{"formula": "SrCaN12", "sg": "F222, No. 22", "xc": "LDA", "remark": "doubtful: it includes the strain energy of another functional's geometry", "mixing energy relative to SrN6 and CaN6 in the Fddd structure [meV atom⁻¹]": 2.197}